According to r²SCAN, benitoite (BaTiSi3O9) has a volume of the conventional unit cell of 375.5 Å³ and a number of atoms in the cell of 28.